First-principles data

compound; symmetry; functional; energy per atom referenced to the NiAs-type structure [meV per atom]
zincblende CdSe; F-43m; SCAN+rVV10; -117.4